According to lab measurements, Nb0.9848O0.0152 (oxygen dissolved in Nb wire) has a Sommerfeld coefficient of 6.86 mJ/(mol K²).

According to lab measurements, Fe1.05Se0.2Te0.8 has a Sommerfeld coefficient of 57 mJ/(mol K²).